DFT results

Crystal; Symmetry; Method; Result
NaZnAs; P4/nmm; HSE06 hybrid DFT; "calculated smallest valence-to-conduction band separation at the same k-point 1.15 eV; mass per unit volume 4.41 g/cc; energy above the convex hull of competing phases -93 meV/atom"
pyrite-type NiSe2; Pa-3; r2SCAN meta-GGA; net spin moment 0.00 μB per atom